Simulation summary

Formula	Space group	System	Theory	Remark	Result
Sr2GaSbO6	I4/m	Mg on Ga's site, in the growth that favours it most	r2SCAN with HSE06 band edges	further charges may be stable	formation energy with Fermi level at valence band top (charge +1) 1.15 eV; formation energy with Fermi level at valence band top (charge -1) 1.62 eV
SI2O6 (iodosyl sulfate)	C2/c, monoclinic	substitutional carbon impurity at the oxygen site, 8f (0.02, 0.36, 0.15), at equilibrium with the competing phases the host would decompose into	r2SCAN+rVV10 with HSE06 band edges	further charges may be stable	formation energy with Fermi level at valence band top (charge 0) 9.07 eV; formation energy with Fermi level at valence band top (charge -1) 10.61 eV; formation energy with Fermi level at valence band top (charge -2) 12.60 eV
CoBO3	R-3c, rhombohedral	substitutional aluminum impurity at the boron site, equilibrated with the crystal's decomposition phases	r2SCAN with HSE06 band edges	-	formation energy with Fermi level at valence band top (charge +2) 0.91 eV; formation energy with Fermi level at valence band top (charge +1) 0.46 eV; formation energy with Fermi level at valence band top (charge 0) 1.82 eV; formation energy with Fermi level at valence band top (charge -1) 3.87 eV
PdSe2O5	C2/c	interstitial O, in equilibrium with the phases into which the crystal would decompose	r2SCAN+rVV10 with HSE06 band edges	-	formation energy with Fermi level at valence band top (charge -2) 5.79 eV
AgCuIn2S4	I-42m, tetragonal	silver vacancy, at the chemical potential limit most favorable to the defect	r2SCAN with HSE06 band edges	-	formation energy with Fermi level at valence band top (charge 0) 0.91 eV; formation energy with Fermi level at valence band top (charge -1) 0.99 eV
ScInSe2	R3m, rhombohedral	substitutional nickel impurity at the scandium site, at the chemical potential limit most favorable to the defect	r2SCAN+rVV10 with HSE06 band edges	further charges may be stable	formation energy with Fermi level at valence band top (charge -1) 1.82 eV; formation energy with Fermi level at valence band top (charge -2) 2.29 eV; formation energy with Fermi level at valence band top (charge -3) 2.40 eV
chalcopyrite cadmium germanium phosphide	-	phosphorus antisite on the cadmium site, at the chemical potential limit most favorable to the defect	r2SCAN with HSE06 band edges	-	formation energy with Fermi level at valence band top (charge +3) 1.04 eV; formation energy with Fermi level at valence band top (charge +2) 0.95 eV; formation energy with Fermi level at valence band top (charge +1) 1.12 eV; formation energy with Fermi level at valence band top (charge 0) 1.98 eV; formation energy with Fermi level at valence band top (charge -1) 3.11 eV; formation energy with Fermi level at valence band top (charge -2) 5.18 eV
Y3CuSiS7	P6_3, hexagonal	sulfur vacancy, growth environment most conducive to this defect, lattice site 6c (0.11, 0.58, 0.74)	r2SCAN with HSE06 band edges	further charges may be stable	formation energy with Fermi level at valence band top (charge +2) -0.94 eV; formation energy with Fermi level at valence band top (charge +1) 0.69 eV; formation energy with Fermi level at valence band top (charge 0) 1.68 eV
double perovskite Ba2ScSbO6	-	antimony antisite on the scandium site, at the chemical potential limit most favorable to the defect	r2SCAN with HSE06 band edges	further charges may be stable	formation energy with Fermi level at valence band top (charge +2) -5.09 eV; formation energy with Fermi level at valence band top (charge +1) -1.90 eV
SrCaP2	P-62m, hexagonal	phosphorus vacancy, 4h position, fractional coordinates 1/3, 2/3, 0.31, in the growth environment where the defect forms most easily	r2SCAN+rVV10 with HSE06 band edges	-	formation energy with Fermi level at valence band top (charge +1) 0.47 eV
ScTaO4 (scandium tantalate)	Pnc2, orthorhombic	scandium self-interstitial, at the chemical potential limit most favorable to the defect	r2SCAN with HSE06 band edges	further charges may be stable	formation energy with Fermi level at valence band top (charge +3) -8.96 eV; formation energy with Fermi level at valence band top (charge +2) -4.68 eV; formation energy with Fermi level at valence band top (charge +1) -0.10 eV
BaIn2Se4	Fddd, orthorhombic	indium antisite on the selenium site, 32h site at (0.02, 0.09, 0.75), under the most favorable growth conditions for the defect	r2SCAN+rVV10 with HSE06 band edges	further charges may be stable	formation energy with Fermi level at valence band top (charge +2) -0.70 eV; formation energy with Fermi level at valence band top (charge -1) 4.26 eV; formation energy with Fermi level at valence band top (charge -3) 9.57 eV
MgHgSn2As4	I-4, tetragonal	mercury vacancy, at the chemical potential limit most favorable to the defect	r2SCAN+rVV10 with HSE06 band edges	further charges may be stable	formation energy with Fermi level at valence band top (charge 0) 2.04 eV; formation energy with Fermi level at valence band top (charge -2) 2.36 eV
B-type Sc2O3	C2/m	C on O's site, site 2a at 0 0 0, in the growth that favours it most	r2SCAN with HSE06 band edges	further charges may be stable	formation energy with Fermi level at valence band top (charge +4) -5.18 eV; formation energy with Fermi level at valence band top (charge +3) -3.29 eV; formation energy with Fermi level at valence band top (charge 0) 3.69 eV; formation energy with Fermi level at valence band top (charge -1) 6.24 eV
NaW2O5(AsO4)	P2_12_12_1, orthorhombic	hydrogen interstitial defect, at the chemical potential limit most favorable to the defect	r2SCAN with HSE06 band edges	further charges may be stable	formation energy with Fermi level at valence band top (charge +1) -2.32 eV
chalcopyrite BeSiAs2	I-42d, tetragonal	beryllium vacancy, at the chemical potential limit most favorable to the defect	r2SCAN with HSE06 band edges	-	formation energy with Fermi level at valence band top (charge +2) 2.57 eV; formation energy with Fermi level at valence band top (charge 0) 2.34 eV; formation energy with Fermi level at valence band top (charge -1) 2.61 eV; formation energy with Fermi level at valence band top (charge -2) 3.27 eV
Mg2GeO4	Imma	interstitial O, in the growth that favours it most	r2SCAN with HSE06 band edges	-	formation energy with Fermi level at valence band top (charge +1) 1.94 eV; formation energy with Fermi level at valence band top (charge 0) 3.20 eV; formation energy with Fermi level at valence band top (charge -1) 6.59 eV; formation energy with Fermi level at valence band top (charge -2) 9.77 eV
ilmenite-type ZnTiO3	R-3	Cl on O's site, in the growth that favours it most	r2SCAN with HSE06 band edges	further charges may be stable	formation energy with Fermi level at valence band top (charge 0) 2.66 eV
TaI2Cl2	Immm, orthorhombic	tantalum vacancy, equilibrated with the crystal's decomposition phases	r2SCAN+rVV10 with HSE06 band edges	-	formation energy with Fermi level at valence band top (charge +1) 4.41 eV; formation energy with Fermi level at valence band top (charge 0) 5.00 eV
BaZnTe2O7	Ama2, orthorhombic	tellurium vacancy, Wyckoff site 4b, x = 0.25, y = 0.43, z = 0.25, growth conditions minimizing the defect formation energy	r2SCAN with HSE06 band edges	further charges may be stable	formation energy with Fermi level at valence band top (charge +2) 2.60 eV; formation energy with Fermi level at valence band top (charge +1) 2.84 eV; formation energy with Fermi level at valence band top (charge 0) 4.47 eV
CuAlTeS	Cc, monoclinic	tellurium antisite on the sulfur site, at the chemical potential limit most favorable to the defect	r2SCAN with HSE06 band edges	-	formation energy with Fermi level at valence band top (charge +1) 0.44 eV; formation energy with Fermi level at valence band top (charge 0) 0.14 eV; formation energy with Fermi level at valence band top (charge -1) 2.82 eV; formation energy with Fermi level at valence band top (charge -2) 5.00 eV
WN2 (tungsten dinitride)	Fd-3m, cubic	substitutional sulfur impurity at the nitrogen site, equilibrated with the crystal's decomposition phases	r2SCAN with HSE06 band edges	further charges may be stable	formation energy with Fermi level at valence band top (charge +1) -0.52 eV; formation energy with Fermi level at valence band top (charge 0) 0.85 eV
rhombohedral BaTiO3	R3m	Ni on Ba's site, in the growth that favours it most	r2SCAN with HSE06 band edges	-	formation energy with Fermi level at valence band top (charge +1) 0.03 eV; formation energy with Fermi level at valence band top (charge 0) 1.89 eV; formation energy with Fermi level at valence band top (charge -1) 4.93 eV; formation energy with Fermi level at valence band top (charge -2) 9.17 eV
Ag2MgSnS4	I-4, tetragonal	substitutional aluminum impurity at the magnesium site, at the chemical potential limit most favorable to the defect	r2SCAN with HSE06 band edges	further charges may be stable	formation energy with Fermi level at valence band top (charge +1) -0.66 eV; formation energy with Fermi level at valence band top (charge -1) 3.35 eV
beta-gallium(III) oxide	-	substitutional molybdenum impurity at the gallium site, Wyckoff 4i, x = 0.09, y = 0, z = 0.29, growth conditions giving the defect its lowest formation energy	r2SCAN with HSE06 band edges	further charges may be stable	formation energy with Fermi level at valence band top (charge +3) -5.92 eV; formation energy with Fermi level at valence band top (charge +2) -4.17 eV; formation energy with Fermi level at valence band top (charge +1) -1.41 eV
Cd4BeS5	I-4, tetragonal	beryllium self-interstitial, at the chemical potential limit most favorable to the defect	r2SCAN with HSE06 band edges	further charges may be stable	formation energy with Fermi level at valence band top (charge +2) -1.66 eV; formation energy with Fermi level at valence band top (charge +1) 0.81 eV; formation energy with Fermi level at valence band top (charge 0) 3.37 eV
SrSi7N10	Pc, monoclinic	nitrogen antisite on the silicon site, lattice site 2a (0.65 0.38 0.28), growth environment most favourable for its incorporation	r2SCAN with HSE06 band edges	further charges may be stable	formation energy with Fermi level at valence band top (charge +1) 7.38 eV; formation energy with Fermi level at valence band top (charge 0) 8.70 eV; formation energy with Fermi level at valence band top (charge -1) 11.33 eV; formation energy with Fermi level at valence band top (charge -2) 14.50 eV; formation energy with Fermi level at valence band top (charge -3) 18.26 eV
Ca3InP3	Pnma, orthorhombic	phosphorus self-interstitial, at the chemical potential limit most favorable to the defect	r2SCAN with HSE06 band edges	further charges may be stable	formation energy with Fermi level at valence band top (charge +3) 0.53 eV; formation energy with Fermi level at valence band top (charge +2) 0.77 eV; formation energy with Fermi level at valence band top (charge +1) 1.03 eV; formation energy with Fermi level at valence band top (charge 0) 1.67 eV; formation energy with Fermi level at valence band top (charge -1) 3.02 eV; formation energy with Fermi level at valence band top (charge -2) 5.08 eV
KSrF3	Pmmn, orthorhombic	fluorine vacancy, Wyckoff site 2b, x = 0.25, y = 0.75, z = 0.09, growth conditions minimizing the defect formation energy	r2SCAN with HSE06 band edges	By its imaginary polar vibration the perfect crystal would distort at 0 K, and these numbers are for the undistorted form	formation energy with Fermi level at valence band top (charge +1) -6.21 eV; formation energy with Fermi level at valence band top (charge 0) 0.66 eV; formation energy with Fermi level at valence band top (charge -1) 8.62 eV
Na3SbO3	I-43m, cubic	substitutional cerium impurity at the sodium site, at the chemical potential limit most favorable to the defect	r2SCAN with HSE06 band edges	-	formation energy with Fermi level at valence band top (charge +3) -1.48 eV; formation energy with Fermi level at valence band top (charge +2) -1.20 eV; formation energy with Fermi level at valence band top (charge +1) 0.88 eV; formation energy with Fermi level at valence band top (charge 0) 3.23 eV; formation energy with Fermi level at valence band top (charge -1) 6.25 eV; formation energy with Fermi level at valence band top (charge -2) 10.16 eV
Cu2HgSiSe4	Pmn21	Si on Cu's site, in the growth that favours it most	r2SCAN with HSE06 band edges	further charges may be stable	formation energy with Fermi level at valence band top (charge +3) 0.72 eV; formation energy with Fermi level at valence band top (charge +2) 1.35 eV; formation energy with Fermi level at valence band top (charge +1) 1.26 eV
InTe (indium monotelluride)	R3m, rhombohedral	substitutional antimony impurity at the tellurium site, lattice site 3a (0 0 0.49), growth environment most favourable for its incorporation	r2SCAN+rVV10 with HSE06 band edges	-	formation energy with Fermi level at valence band top (charge 0) 0.77 eV; formation energy with Fermi level at valence band top (charge -1) 0.80 eV